{"compound": "Ca₂ZnGa₆", "space_group": "C2/m", "method": "MACE-MPA-0 (machine-learned potential)", "cell volume (Z = 2) [Å³]": 359.9}
{"compound": "Li₂Sr₂Mg₂SiTe₃", "space_group": "P3̄m1", "method": "DFT-r2SCAN", "volume of the conventional unit cell (20 atoms) [Å³]": 564.0, "volume per atom [Å³]": 28.20}
{"compound": "zinc-blende copper monofluoride", "method": "r2SCAN+rVV10", "unit-cell volume [Å³]": 107.4, "number of atoms in the cell": 8}
{"compound": "In₂SnBi₂", "space_group": "C2/m", "method": "DFT-PBEsol", "unit-cell volume (Z = 4) [Å³]": 565.3, "volume per atom [Å³]": 28.26}
{"compound": "SrSiSO₂", "space_group": "P4/mmm", "method": "SevenNet-l3i5 (machine-learned potential)", "volume of the unit cell (Z = 1) [Å³]": 67.54}
{"compound": "Ho₈CoIn₃", "space_group": "P6₃mc", "method": "DFT-PBE", "unit cell volume (Z = 2) [Å³]": 643.4}
{"compound": "Zn₂SnGeP₄", "space_group": "I4̄", "method": "DFT-HSE06", "volume of the unit cell (16 atoms) [Å³]": 343.0}
{"compound": "DyZrSb", "space_group": "I4/mmm", "method": "DFT-r2SCAN", "cell volume V (12 atoms) [Å³]": 302.8}
{"compound": "barium copper tin selenide (BaCu₂SnSe₄)", "space_group": "Ama2", "method": "DFT-HSE06", "cell volume [Å³]": 861.4, "number of atoms in the cell": 32}
{"compound": "CaScCu₂Ge₂", "space_group": "P3̄m1", "method": "DFT-r2SCAN", "unit cell volume [Å³]": 109.5, "number of atoms in the cell": 6}
{"compound": "Ac₂Ge₂F", "space_group": "Cmcm", "method": "DFT-r2SCAN", "volume of the conventional unit cell [Å³]": 514.2, "number of atoms in the cell": 20}
{"compound": "YAu4Ag2", "space_group": "I4/mmm", "method": "DFT-r2SCAN", "unit cell volume [Å³]": 271.1, "number of formula units Z": 2}
{"compound": "GdMo2SbO9", "space_group": "C2/c", "method": "DFT-r2SCAN", "volume of the unit cell (104 atoms) [Å³]": 1659}
{"compound": "calcium diiodide (CaI₂)", "space_group": "P3̄m1", "method": "revPBE+D3", "unit cell volume (3 atoms) [Å³]": 115.8, "volume per atom [Å³]": 38.60}
{"compound": "BaLaAlTiO₆", "space_group": "P4bm", "method": "DFT-PBEsol", "unit cell volume (20 atoms) [Å³]": 233.8}
{"compound": "SrGeN₂", "space_group": "I4̄2d", "method": "DFT-r2SCAN", "volume of the unit cell (Z = 4) [Å³]": 229.2}
{"compound": "Cd₄S₃Se", "space_group": "Cm", "method": "DFT (LDA)", "cell volume [Å³]": 401.0, "number of formula units Z": 2}
{"compound": "TiSnMoO₇", "space_group": "P2₁/m", "method": "r2SCAN+rVV10", "volume of the unit cell [Å³]": 247.6, "number of formula units Z": 2, "volume per atom [Å³]": 12.38}
{"compound": "ZnIr₂S₄", "space_group": "Fd3̄m", "method": "DFT (LDA)", "unit cell volume [Å³]": 968.5, "number of atoms in the cell": 56}
{"compound": "BaPbBr₄", "space_group": "P4/mmm", "method": "r2SCAN+rVV10", "unit-cell volume (Z = 1) [Å³]": 209.9}
{"compound": "TaNb₂C₃", "space_group": "C2/m", "method": "DFT-r2SCAN", "unit cell volume [Å³]": 269.0, "number of formula units Z": 4}
{"compound": "Sn₂SiGe₃", "space_group": "Imm2", "method": "SevenNet-l3i5 (machine-learned potential)", "unit cell volume [Å³]": 320.8, "number of atoms in the cell": 12}
{"compound": "V₂Cu", "space_group": "Fmmm", "method": "BEEF-vdW", "unit cell volume [Å³]": 156.4, "number of formula units Z": 4}
{"compound": "K₂Ba₂O₃", "space_group": "R3̄m", "method": "r2SCAN+rVV10", "unit cell volume (hexagonal axes) [Å³]": 438.7, "number of formula units Z": 3}